Calculated properties

PBE run on Re2O5F [#123] finished: enthalpy of formation = -1.7 eV atom⁻¹
LDA run on gamma-InSe [#160], two-dimensional crystal, 1 layer thick finished: energy of cleavage = 0.2 J/m²
r²SCAN run on BaAg2Ge2 [#139] finished: highest Γ-point phonon frequency without LO–TO splitting = 198 cm-1, lowest optical phonon frequency = 49 cm-1, in-phase vibration frequency of Ba and its periodic replicas = 92 cm-1
PBEsol run on LuIn2 [#191] finished: phonon-limited electrical resistivity at room temperature in the lowest-resistivity direction = 21.11 uOhm cm, ratio of the resistivity along the least conductive direction to that along the most conductive = 1.29, phonon contribution to the electrical resistivity at 77 K (Ziman formula) = 5.52 uOhm cm, phonon-limited TCR at room temperature = 0.34 % per K, Drude scattering time τ at room temperature = 8.1 fs, Drude plasma frequency ω_p from PBEsol = 4.92 eV
r²SCAN run on Al3B2P3O12(PO4)2 [#82] finished: density = 2.51 g cm⁻³, energy relative to competing phases = 29 meV per atom, E_coh per atom = 5.91 eV atom⁻¹
VASP (PBE+U) run on Be in 25 nm of Ga23In13N36 finished: level position in the gap, E_t − E_VBM = 0.6656 eV, log10 of the SRH recombination lifetime = -7.52 s, log₁₀ IQE at 10 A/cm² = 0.055 %
r²SCAN+U run on K3NiPd2F9 [#164] finished: maximum magnetic moment on an individual atom = 1.69 Bohr magnetons, μ_0M = 0.00 T, energy by which FM order is favored over the best competing order = -362 meV per magnetic atom
r²SCAN run on La2Fe2Co12Pt3 [R3m] finished: density = 10.48 g cm⁻³, energy relative to competing phases = 148 meV per atom, E_coh per atom = 5.00 eV atom⁻¹, density of states at the Fermi level = 0.78 per eV per atom
r²SCAN run on Eu2PCl [#166] finished: compression modulus = 36 GPa
r²SCAN run on Ba3WO5Cl2 [#44] finished: density = 5.50 g cm⁻³, energy relative to competing phases = 67 meV per atom, E_coh per atom = 5.71 eV atom⁻¹
PBEsol run on delafossite CuInO2 [R-3m], at 9 GPa finished: lowest zone-center optical phonon frequency (negative if imaginary) = 122.8 cm-1, lattice thermal conductivity at room temperature, averaged over x, y and z = 21.00 W/(m K), κ_L (⊥ c, 300 K) = 21.95 W/(m K), c-axis lattice thermal conductivity at room temperature = 19.10 W/(m K), isotopically pure lattice thermal conductivity κ_pure at room temperature, averaged over x, y and z = 21.20 W/(m K)
r²SCAN run on TiO2 [#62], (010) facet, thickness t = 9.2 Å (remark: doubtful: it includes the strain energy of another functional's geometry) finished: γ_surf = 0.6 J/m² [experiment: TiO2 (rutile, P42/mnm): mean surface energy 2.2 J/m² (calorimetry)]